Calculated properties

compound & symmetry & theory & E_inv (r2SCAN, negative for inverted bands) [eV] \\
\hline
NaSrCd₂GeBi & P2₁/m, No. 11 & r2SCAN with spin-orbit coupling & -0.46 \\
IrGeAs & P2₁/c, No. 14 & r2SCAN with spin-orbit coupling & 0.55 \\